At the r²SCAN level, Cs2AlTe3O12 in R-3m shows a principal component of the electric field gradient at the cesium site of 1.21 ×10²¹ V/m², a cesium electric field gradient (EFG) asymmetry parameter of 0.00, a magnitude of the Cs quadrupole coupling constant of 0.100 MHz, a highest NQR transition frequency for Cs of 0.021 MHz, a principal component of the electric field gradient at the aluminum site of -0.36 ×10²¹ V/m² and an aluminum electric field gradient (EFG) asymmetry parameter of 0.00.

According to r²SCAN, HfV2Ru5B2 in P4/mbm has a principal component of the electric field gradient at the hafnium site of -2.86 ×10²¹ V/m², a hafnium electric field gradient (EFG) asymmetry parameter of 0.10, a magnitude of the Hf quadrupole coupling constant of 233 MHz, a highest NQR transition frequency for Hf of 49.8 MHz, a principal component of the electric field gradient at the vanadium site of 1.43 ×10²¹ V/m² and a vanadium electric field gradient (EFG) asymmetry parameter of 0.84.

According to r2SCAN+U, CuV5O12 (copper vanadium oxide) in No. 5 has a principal component of the electric field gradient at the copper site of 2.38 ×10²¹ V/m², a copper electric field gradient (EFG) asymmetry parameter of 0.70, a magnitude of the Cu quadrupole coupling constant of 12.7 MHz and a highest NQR transition frequency for Cu of 6.82 MHz.

According to r²SCAN, C3 Ca3 Ir1 N3 in No. 176 has a principal component of the electric field gradient at the nitrogen site of -3.07 ×10²¹ V/m², a nitrogen electric field gradient (EFG) asymmetry parameter of 0.84, a magnitude of the N quadrupole coupling constant of 1.52 MHz and a highest NQR transition frequency for N of 1.46 MHz.

According to r²SCAN, TlIn2GaF6 (thallium indium gallium fluoride) in No. 148 has a principal component of the electric field gradient at the gallium site of -2.22 ×10²¹ V/m², a gallium electric field gradient (EFG) asymmetry parameter of 0.02, a magnitude of the Ga quadrupole coupling constant of 9.17 MHz, a highest NQR transition frequency for Ga of 4.58 MHz, a principal component of the electric field gradient at the fluorine site of 7.63 ×10²¹ V/m² and a fluorine electric field gradient (EFG) asymmetry parameter of 0.45.

At the r²SCAN level, intermetallic Zr2NiAl2 in No. 15 shows a principal component of the electric field gradient at the zirconium site of 3.19 ×10²¹ V/m², a zirconium electric field gradient (EFG) asymmetry parameter of 0.72, a magnitude of the Zr quadrupole coupling constant of 13.6 MHz, a highest NQR transition frequency for Zr of 3.76 MHz, a principal component of the electric field gradient at the nickel site of -3.21 ×10²¹ V/m² and a nickel electric field gradient (EFG) asymmetry parameter of 0.05.

At the r²SCAN level, intermetallic YHf2Ir3 in No. 123 shows a principal component of the electric field gradient at the yttrium site of -8.45 ×10²¹ V/m², an yttrium electric field gradient (EFG) asymmetry parameter of 0.00 and a hafnium electric field gradient (EFG) asymmetry parameter of 0.00.

According to r²SCAN, LiAcPuO6 (lithium actinium plutonium oxide) in No. 149 has a principal component of the electric field gradient at the lithium site of -0.028 ×10²¹ V/m², a lithium electric field gradient (EFG) asymmetry parameter of 0.00, a magnitude of the Li quadrupole coupling constant of 0.027 MHz, a highest NQR transition frequency for Li of 0.013 MHz, a principal component of the electric field gradient at the actinium site of -16.7 ×10²¹ V/m² and an actinium electric field gradient (EFG) asymmetry parameter of 0.00.

At the r²SCAN level, GdNiGe3 (gadolinium nickel germanide) in No. 65 shows a principal component of the electric field gradient at the gadolinium site of -2.71 ×10²¹ V/m², a gadolinium electric field gradient (EFG) asymmetry parameter of 0.65, a magnitude of the Gd quadrupole coupling constant of 83.3 MHz, a highest NQR transition frequency for Gd of 44.5 MHz, a principal component of the electric field gradient at the nickel site of -3.69 ×10²¹ V/m² and a nickel electric field gradient (EFG) asymmetry parameter of 0.03.

At the r²SCAN level, Ag6ZnF12 in R-3 shows a principal component of the electric field gradient at the silver site of -9.62 ×10²¹ V/m², a silver electric field gradient (EFG) asymmetry parameter of 0.60, a principal component of the electric field gradient at the zinc site of 0.79 ×10²¹ V/m², a zinc electric field gradient (EFG) asymmetry parameter of 0.00, a magnitude of the Zn quadrupole coupling constant of 2.32 MHz and a highest NQR transition frequency for Zn of 0.696 MHz.

According to r²SCAN, Sc2Mn4Si5 (scandium manganese silicide) in No. 72 has a principal component of the electric field gradient at the scandium site of 0.66 ×10²¹ V/m², a scandium electric field gradient (EFG) asymmetry parameter of 0.17, a magnitude of the Sc quadrupole coupling constant of 3.49 MHz and a highest NQR transition frequency for Sc of 0.746 MHz.

At the r²SCAN level, Al2 B8 Ba4 Br3 Na1 O18 in No. 102 shows a principal component of the electric field gradient at the sodium site of -1.38 ×10²¹ V/m², a sodium electric field gradient (EFG) asymmetry parameter of 0.10, a magnitude of the Na quadrupole coupling constant of 3.48 MHz, a highest NQR transition frequency for Na of 1.74 MHz, a principal component of the electric field gradient at the barium site of 8.71 ×10²¹ V/m² and a barium electric field gradient (EFG) asymmetry parameter of 0.97.

At the r²SCAN level, intermetallic SrPdAuGa2 in No. 119 shows a principal component of the electric field gradient at the strontium site of -2.83 ×10²¹ V/m², a strontium electric field gradient (EFG) asymmetry parameter of 0.00, a magnitude of the Sr quadrupole coupling constant of 20.9 MHz, a highest NQR transition frequency for Sr of 3.48 MHz, a principal component of the electric field gradient at the palladium site of 5.76 ×10²¹ V/m² and a palladium electric field gradient (EFG) asymmetry parameter of 0.00.

According to r²SCAN, La2YAg6 in P6/mmm has a principal component of the electric field gradient at the silver site of 10.7 ×10²¹ V/m² and a silver electric field gradient (EFG) asymmetry parameter of 0.39.

According to r²SCAN, CuRh2O4 in I41/amd has a principal component of the electric field gradient at the oxygen site of -0.61 ×10²¹ V/m², an oxygen electric field gradient (EFG) asymmetry parameter of 0.93, a magnitude of the O quadrupole coupling constant of 0.378 MHz and a highest NQR transition frequency for O of 0.101 MHz.

At the r²SCAN level, intermetallic Sc5MgNi4 in No. 123 shows a principal component of the electric field gradient at the magnesium site of -0.76 ×10²¹ V/m², a magnesium electric field gradient (EFG) asymmetry parameter of 0.00, a magnitude of the Mg quadrupole coupling constant of 3.67 MHz and a highest NQR transition frequency for Mg of 1.10 MHz.

At the r2SCAN+rVV10 level, LiTl2YCl6 (lithium thallium yttrium chloride) in No. 14 shows a principal component of the electric field gradient at the lithium site of 0.007 ×10²¹ V/m², a lithium electric field gradient (EFG) asymmetry parameter of 0.84, a magnitude of the Li quadrupole coupling constant of 0.0068 MHz, a highest NQR transition frequency for Li of 0.0038 MHz, a principal component of the electric field gradient at the thallium site of 3.73 ×10²¹ V/m² and a thallium electric field gradient (EFG) asymmetry parameter of 0.83.

At the r²SCAN level, LaMgSi2 (lanthanum magnesium silicide) in No. 141 shows a principal component of the electric field gradient at the lanthanum site of -1.21 ×10²¹ V/m², a lanthanum electric field gradient (EFG) asymmetry parameter of 0.99, a magnitude of the La quadrupole coupling constant of 6.02 MHz, a highest NQR transition frequency for La of 1.15 MHz, a principal component of the electric field gradient at the magnesium site of 0.35 ×10²¹ V/m² and a magnesium electric field gradient (EFG) asymmetry parameter of 0.53.

According to r2SCAN+rVV10, C13H12ClNO2 in No. 2 has a principal component of the electric field gradient at the nitrogen site of -9.11 ×10²¹ V/m², a nitrogen electric field gradient (EFG) asymmetry parameter of 0.12, a magnitude of the N quadrupole coupling constant of 4.50 MHz, a highest NQR transition frequency for N of 3.52 MHz, a principal component of the electric field gradient at the chlorine site of 34.1 ×10²¹ V/m² and a chlorine electric field gradient (EFG) asymmetry parameter of 0.18.

At the r²SCAN level, Bi2 Mg6 N1 P1 in No. 225 shows a principal component of the electric field gradient at the magnesium site of -3.63 ×10²¹ V/m², a magnesium electric field gradient (EFG) asymmetry parameter of 0.00, a magnitude of the Mg quadrupole coupling constant of 17.5 MHz, a highest NQR transition frequency for Mg of 5.24 MHz, a principal component of the electric field gradient at the bismuth site of 0.00 ×10²¹ V/m² and a principal component of the electric field gradient at the phosphorus site of 0.00 ×10²¹ V/m².

At the r2SCAN+rVV10 level, RbCdScCl6 (rubidium cadmium scandium chloride) in No. 163 shows a principal component of the electric field gradient at the rubidium site of -2.00 ×10²¹ V/m², a rubidium electric field gradient (EFG) asymmetry parameter of 0.00, a magnitude of the Rb quadrupole coupling constant of 6.45 MHz, a highest NQR transition frequency for Rb of 3.22 MHz, a principal component of the electric field gradient at the cadmium site of 0.70 ×10²¹ V/m² and a cadmium electric field gradient (EFG) asymmetry parameter of 0.00.

At the r²SCAN level, Zr7Te (zirconium telluride) in No. 225 shows a principal component of the electric field gradient at the tellurium site of 0.00 ×10²¹ V/m².

According to r2SCAN+U+rVV10, KCdFe2Br8 (potassium cadmium iron bromide) in No. 12 has a principal component of the electric field gradient at the potassium site of -1.49 ×10²¹ V/m², a potassium electric field gradient (EFG) asymmetry parameter of 0.39, a magnitude of the K quadrupole coupling constant of 2.17 MHz, a highest NQR transition frequency for K of 1.11 MHz, a principal component of the electric field gradient at the cadmium site of -1.88 ×10²¹ V/m² and a cadmium electric field gradient (EFG) asymmetry parameter of 0.03.

According to r²SCAN, intermetallic Y2Ni3GaSn4 in No. 115 has a principal component of the electric field gradient at the yttrium site of 4.79 ×10²¹ V/m², an yttrium electric field gradient (EFG) asymmetry parameter of 0.18, a principal component of the electric field gradient at the gallium site of -2.74 ×10²¹ V/m², a gallium electric field gradient (EFG) asymmetry parameter of 0.00, a magnitude of the Ga quadrupole coupling constant of 11.3 MHz and a highest NQR transition frequency for Ga of 5.66 MHz.